* CsCu3O2 (P-3m1): DFT-r2SCAN mean Bader basin volume V_Bader of Cs 38.5 Å^3, mean Bader basin volume V_Bader of Cu 18.6 Å^3, mean Bader basin volume V_Bader of O 16.0 Å^3
* Cs₃Y₃ZrSe₈ (R-3m): r2SCAN+rVV10 in-plane (ab) hole effective mass 0.50 m_0, mh* along c 10 m_0
* Cd₄ZnSTe₄ (R3m), (11-20) facet, 8.9 Å thick layer: vdW-DF2 (remark: doubtful: it includes the strain energy of another functional's geometry) specific surface energy 0.2 J/m^2
* K₂GaTiCl₆ (P-1): r2SCAN+U+rVV10 n-type DOS effective mass 7.8 m_0, NC (300 K) 5.5e+20 cm⁻³, energy difference from the first conduction band to the next with the same spin 0.00 eV, hole effective mass mp* 14 m_0, effective hole mass for density of states calculations 10 m_0, NV (300 K) 8.1e+20 cm⁻³
* Sr₂YbReO₆ (Fm-3m), (110) facet, terminated by 2 O, with Sr₂YbReO₂ beneath: DFT-r2SCAN specific surface energy 1.2 J/m^2
* Sr4IrIn (C2/c): DFT-r2SCAN Fermi-level DOS including spin-orbit effects 0.41 per eV per atom
* 6H-SiC (P63mc), Cr substituting for Si (site 3 of 3), 1 in 24: DFT-r2SCAN lattice constant a 3.085 Å, unit-cell parameter c 15.13 Å, mean distance between the dopant and its 4 nearest neighbours 1.948 Å, change in average atomic volume 0.603 %
* Re₂O₅(SO₄)₂ (Pba2): r2SCAN+rVV10 vibrational free energy F_vib at T = 50 K 92 meV/atom, vibrational free energy F_vib at T = 100 K 90 meV/atom, vibrational free energy F_vib at T = 200 K 81 meV/atom, vibrational free energy F_vib at T = 298 K 65 meV/atom, vibrational free energy F_vib at T = 600 K -14 meV/atom, vibrational free energy F_vib at T = 1000 K -169 meV/atom
* Cs₂TlYCl₆ (P2₁/c): r2SCAN+rVV10 CBM effective mass 1.10 m_0
* SrCaHfTiO₆ (F-43m): DFT-r2SCAN powder d_eff 0.26 pm/V, maximum SHG coefficient d for parallel pump and harmonic polarizations 0.36 pm/V, refractive index (RI) 2.174, Miller's rule coefficient Δ 0.005 pm/V
* FeNi₁₄Al (Amm2): DFT-r2SCAN free-carrier plasma frequency 4.98 eV, rms band velocity at the Fermi level 3.11 ×10⁵ m/s, ρ·λ 8.86 ×10⁻¹⁶ Ω m², lowest plasma frequency ωp 4.55 eV, largest principal value of ωp 5.28 eV, best-axis ρλ 7.12 ×10⁻¹⁶ Ω m²
* orthorhombic CaCl₂ (Pnnm), positive charge carriers (holes): r2SCAN + spin-orbit coupling max. power factor/τ (T = 300 K) 19 ×10¹⁰ W/(m K² s), max. power factor/τ (T = 600 K) 33 ×10¹⁰ W/(m K² s), max. power factor/τ (T = 900 K) 35 ×10¹⁰ W/(m K² s)
* Mg3InN3 (P63/mmc): DFT-PBEsol (remark: without LO-TO splitting) highest-frequency Γ mode without LO–TO splitting 700 cm⁻¹
* Mg₅In₅Ga₂ (C2/m), (311) facet, Mg₅In₅Ga₂-terminated, with Mg₅In₅Ga₂ beneath: DFT-r2SCAN shift of the outer Mg atoms toward the vacuum, relative to the slab midplane -0.06 Å, shift of the outer Ga atoms toward the vacuum, relative to the slab midplane -0.14 Å
* Sr₂Cu₄SbAs₃ (P-4m2): DFT-r2SCAN ε2 at 0.5 eV excluding the intraband (Drude) term 32, ε2 at 0.75 eV excluding the intraband (Drude) term 21, ε2 at 1 eV excluding the intraband (Drude) term 13, ε2 at 1.25 eV excluding the intraband (Drude) term 6.7, ε2 at 1.5 eV excluding the intraband (Drude) term 4.3, ε2 at 2 eV excluding the intraband (Drude) term 4.0
* K4SnO4 (P-1), F on O's site, site 2i at 0.03 0.8 0.88: r2SCAN with HSE06 band edges (remark: further charges may be stable) zero-phonon line (ZPL) for hole capture at q = -1 3.13 eV, reorganization energy for hole capture by the q = -1 defect 1.19 eV, Eem (radiative h⁺ capture, initial charge -1) 1.94 eV, photoluminescence linewidth at room temperature for recombination of a valence-band hole with the defect in charge state -1 0.63 eV